When Gd4Au2O9 [Pbcn] is calculated with r²SCAN, the magnitude of m_s(Gd) with SOC is 6.83 Bohr magnetons.